First-principles data

* KFeTc2O8 [No. 12]: r2SCAN+U electrons per atom (filled shells, O 2p) 4.8, band centre from the Fermi level (filled shells, O 2p) -5.35 eV
* ordered PdGe0.5Si0.5 [No. 31]: r²SCAN electrons per atom (filled shells, Pd 4d) 9.2, band centre from the Fermi level (filled shells, Pd 4d) -4.33 eV, electrons per atom (filled shells, Ge 4s) 1.5, band centre from the Fermi level (filled shells, Ge 4s) -9.01 eV, electrons per atom (filled shells, Ge 4p) 2.7, band centre from the Fermi level (filled shells, Ge 4p) -4.07 eV
* ordered YIn1.5Al1.5 [No. 47]: r²SCAN electrons per atom (filled shells, Y 4d) 2.5, band centre from the Fermi level (filled shells, Y 4d) -2.38 eV, electrons per atom (filled shells, In 5s) 1.0, band centre from the Fermi level (filled shells, In 5s) -5.96 eV, electrons per atom (filled shells, In 5p) 2.0, band centre from the Fermi level (filled shells, In 5p) -3.34 eV
* K2CdSn [Cmcm]: r²SCAN electrons per atom (filled shells, K 3p) 6.0, band centre from the valence band top (filled shells, K 3p) -15.34 eV, electrons per atom (filled shells, Cd 4d) 10, band centre from the valence band top (filled shells, Cd 4d) -9.03 eV, electrons per atom (filled shells, Sn 5s) 1.7, band centre from the valence band top (filled shells, Sn 5s) -6.46 eV
* Sb2Te2Se [No. 62]: r2SCAN+rVV10 electrons per atom (filled shells, Sb 5s) 1.9, band centre from the valence band top (filled shells, Sb 5s) -8.93 eV, electrons per atom (filled shells, Sb 5p) 2.7, electrons per atom (filled shells, Te 5s) 1.9, band centre from the valence band top (filled shells, Te 5s) -10.96 eV, electrons per atom (filled shells, Te 5p) 4.3
* BaUTiO6 [P21/c]: r²SCAN electrons per atom (filled shells, Ti 3d) 2.1, band centre from the valence band top (filled shells, Ti 3d) -2.50 eV, electrons per atom (filled shells, O 2p) 4.7, band centre from the valence band top (filled shells, O 2p) -2.14 eV
* Tl5AgBr2Cl4 [No. 38]: r2SCAN+rVV10 electrons per atom (filled shells, Tl 6s) 1.9, band centre from the valence band top (filled shells, Tl 6s) -4.00 eV, electrons per atom (filled shells, Tl 6p) 0.8, electrons per atom (filled shells, Ag 4d) 9.9, band centre from the valence band top (filled shells, Ag 4d) -2.20 eV, electrons per atom (filled shells, Br 4p) 5.4
* BaPb4Zr2Ti3O15 [No. 6]: r²SCAN electrons per atom (filled shells, Zr 4d) 1.8, band centre from the valence band top (filled shells, Zr 4d) -3.31 eV, electrons per atom (filled shells, Ti 3d) 2.0, band centre from the valence band top (filled shells, Ti 3d) -3.25 eV, electrons per atom (filled shells, O 2p) 4.9, band centre from the valence band top (filled shells, O 2p) -2.39 eV
* CsRbCa2Sb2 [No. 99]: r2SCAN+rVV10 electrons per atom (filled shells, Cs 5p) 6.0, band centre from the valence band top (filled shells, Cs 5p) -8.96 eV, electrons per atom (filled shells, Rb 4p) 6.0, band centre from the valence band top (filled shells, Rb 4p) -11.74 eV, electrons per atom (filled shells, Sb 5s) 1.8, band centre from the valence band top (filled shells, Sb 5s) -7.38 eV
* Hf4C2BiSe [No. 187]: r²SCAN electrons per atom (filled shells, Hf 5d) 3.0, band centre from the Fermi level (filled shells, Hf 5d) -3.71 eV, electrons per atom (filled shells, C 2p) 3.4, band centre from the Fermi level (filled shells, C 2p) -4.02 eV, electrons per atom (filled shells, Bi 6s) 1.7, band centre from the Fermi level (filled shells, Bi 6s) -11.83 eV
* RbFeZrSe3 [No. 11]: r2SCAN+rVV10 electrons per atom (filled shells, Rb 4p) 6.0, band centre from the valence band top (filled shells, Rb 4p) -11.71 eV, electrons per atom (filled shells, Fe 3d) 6.6, band centre from the valence band top (filled shells, Fe 3d) -2.59 eV, electrons per atom (filled shells, Zr 4d) 2.8, electrons per atom (filled shells, Se 4p) 4.8
* MgAgInGa [No. 160]: r²SCAN electrons per atom (filled shells, Ga 4s) 1.3, band centre from the Fermi level (filled shells, Ga 4s) -6.59 eV, electrons per atom (filled shells, Ga 4p) 2.8, band centre from the Fermi level (filled shells, Ga 4p) -3.05 eV
* Cs2Sc2US6 [C2/m]: r2SCAN+rVV10 electrons per atom (filled shells, Cs 5p) 6.0, band centre from the valence band top (filled shells, Cs 5p) -9.15 eV, electrons per atom (filled shells, Sc 3d) 1.6, electrons per atom (filled shells, U 6d) 2.4, electrons per atom (filled shells, U 5f) 2.9, band centre from the valence band top (filled shells, U 5f) -0.75 eV
* Co3TeO8 [R-3m]: r2SCAN+U+rVV10 electrons per atom (filled shells, Co 3d) 7.1, band centre from the Fermi level (filled shells, Co 3d) -2.88 eV, electrons per atom (filled shells, Te 5s) 0.8, band centre from the Fermi level (filled shells, Te 5s) -10.26 eV, electrons per atom (filled shells, Te 5p) 1.2, band centre from the Fermi level (filled shells, Te 5p) -6.49 eV
* La3RhTe2 [No. 139]: r2SCAN+rVV10 electrons per atom (filled shells, La 5d) 2.0, band centre from the Fermi level (filled shells, La 5d) -2.71 eV, electrons per atom (filled shells, La 4f) 0.2, band centre from the Fermi level (filled shells, La 4f) -2.42 eV, electrons per atom (filled shells, Rh 4d) 8.3, band centre from the Fermi level (filled shells, Rh 4d) -2.64 eV
* KPaVO4 [No. 74]: r2SCAN+U electrons per atom (filled shells, K 3p) 5.9, band centre from the valence band top (filled shells, K 3p) -13.37 eV, electrons per atom (filled shells, Pa 6d) 1.6, band centre from the valence band top (filled shells, Pa 6d) -5.15 eV, electrons per atom (filled shells, Pa 5f) 1.6, band centre from the valence band top (filled shells, Pa 5f) -3.62 eV
* C8H6Br3NO [No. 29]: r2SCAN+rVV10 electrons per atom (filled shells, N 2p) 3.7, band centre from the valence band top (filled shells, N 2p) -5.92 eV, electrons per atom (filled shells, Br 4p) 5.0, band centre from the valence band top (filled shells, Br 4p) -2.28 eV
* Ra2UF8 [No. 12]: r2SCAN+U electrons per atom (filled shells, U 6d) 1.1, band centre from the valence band top (filled shells, U 6d) -5.39 eV, electrons per atom (filled shells, U 5f) 2.6, band centre from the valence band top (filled shells, U 5f) -1.07 eV, electrons per atom (filled shells, F 2p) 5.6, band centre from the valence band top (filled shells, F 2p) -4.05 eV
* Rh2SnBi [No. 187]: r²SCAN electrons per atom (filled shells, Rh 4d) 8.5, band centre from the Fermi level (filled shells, Rh 4d) -2.45 eV, electrons per atom (filled shells, Sn 5s) 1.4, band centre from the Fermi level (filled shells, Sn 5s) -7.74 eV, electrons per atom (filled shells, Sn 5p) 2.4, band centre from the Fermi level (filled shells, Sn 5p) -3.26 eV
* Fe2(NH3)10OCl4·8NH3 [No. 2]: r2SCAN+U+rVV10 electrons per atom (filled shells, H 1s) 0.5, band centre from the valence band top (filled shells, H 1s) -6.14 eV, electrons per atom (filled shells, Cl 3p) 5.7, band centre from the valence band top (filled shells, Cl 3p) -1.39 eV
* RbReF8 [No. 129]: r²SCAN electrons per atom (filled shells, Rb 4p) 6.0, band centre from the valence band top (filled shells, Rb 4p) -6.39 eV, electrons per atom (filled shells, Re 5d) 3.4, band centre from the valence band top (filled shells, Re 5d) -5.35 eV, electrons per atom (filled shells, F 2p) 5.4, band centre from the valence band top (filled shells, F 2p) -2.17 eV
* trigonal K3ErV2O8: r²SCAN electrons per atom (filled shells, K 3p) 6.0, band centre from the valence band top (filled shells, K 3p) -11.38 eV, electrons per atom (filled shells, Er 5d) 1.2, band centre from the valence band top (filled shells, Er 5d) -2.56 eV, electrons per atom (filled shells, V 3d) 3.0, band centre from the valence band top (filled shells, V 3d) -2.77 eV
* V3WMo3 [No. 11]: r²SCAN electrons per atom (filled shells, V 3d) 3.9, band centre from the Fermi level (filled shells, V 3d) -1.58 eV, electrons per atom (filled shells, W 5d) 5.0, band centre from the Fermi level (filled shells, W 5d) -2.32 eV, electrons per atom (filled shells, Mo 4d) 5.3, band centre from the Fermi level (filled shells, Mo 4d) -2.48 eV
* Zr4Pd2N [No. 227]: r²SCAN electrons per atom (filled shells, Zr 4d) 2.9, band centre from the Fermi level (filled shells, Zr 4d) -2.32 eV, electrons per atom (filled shells, Pd 4d) 9.1, band centre from the Fermi level (filled shells, Pd 4d) -3.92 eV, electrons per atom (filled shells, N 2p) 4.1, band centre from the Fermi level (filled shells, N 2p) -4.62 eV
* V3PtC [No. 74]: r²SCAN electrons per atom (filled shells, V 3d) 3.8, band centre from the Fermi level (filled shells, V 3d) -2.28 eV, electrons per atom (filled shells, Pt 5d) 8.9, band centre from the Fermi level (filled shells, Pt 5d) -3.75 eV, electrons per atom (filled shells, C 2p) 3.4, band centre from the Fermi level (filled shells, C 2p) -4.49 eV
* ordered Na0.8Li0.2Cl [No. 12]: r²SCAN electrons per atom (filled shells, Cl 3p) 5.8, band centre from the valence band top (filled shells, Cl 3p) -0.87 eV
* CsCdCmSe3 [Cmcm]: r2SCAN+rVV10 electrons per atom (filled shells, Cs 5p) 6.0, band centre from the valence band top (filled shells, Cs 5p) -7.88 eV, electrons per atom (filled shells, Cd 4d) 10, band centre from the valence band top (filled shells, Cd 4d) -8.06 eV, electrons per atom (filled shells, Cm 6d) 1.9, electrons per atom (filled shells, Cm 5f) 7.2
* La2PdSn8 [No. 123]: r²SCAN electrons per atom (filled shells, Sn 5s) 1.5, band centre from the Fermi level (filled shells, Sn 5s) -7.20 eV, electrons per atom (filled shells, Sn 5p) 2.4, band centre from the Fermi level (filled shells, Sn 5p) -3.09 eV
* RbCdSb [No. 194]: r2SCAN+rVV10 electrons per atom (filled shells, Sb 5p) 4.6, band centre from the valence band top (filled shells, Sb 5p) -1.61 eV
* La2Mg4RuAg [Amm2]: r²SCAN electrons per atom (filled shells, La 5d) 2.7, band centre from the Fermi level (filled shells, La 5d) -1.65 eV, electrons per atom (filled shells, La 4f) 0.2, band centre from the Fermi level (filled shells, La 4f) -1.33 eV, electrons per atom (filled shells, Ru 4d) 7.8, band centre from the Fermi level (filled shells, Ru 4d) -1.83 eV
* HfZrCu2Ga2 [P-6m2]: r²SCAN electrons per atom (filled shells, Ga 4s) 1.2, band centre from the Fermi level (filled shells, Ga 4s) -6.92 eV, electrons per atom (filled shells, Ga 4p) 2.6, band centre from the Fermi level (filled shells, Ga 4p) -2.73 eV
* Sc4Ru2Cu [No. 166]: r²SCAN electrons per atom (filled shells, Sc 3d) 1.8, band centre from the Fermi level (filled shells, Sc 3d) -1.86 eV, electrons per atom (filled shells, Ru 4d) 7.7, band centre from the Fermi level (filled shells, Ru 4d) -1.98 eV, electrons per atom (filled shells, Cu 3d) 9.7, band centre from the Fermi level (filled shells, Cu 3d) -3.45 eV